Computed values

Cr4Ga (space group R-3m) / DFT (r2SCAN) / net moment: 0.00 μB per formula unit
Na6ZnS4 (space group P63mc) / r2SCAN+rVV10 / net moment: 0.00 μB per formula unit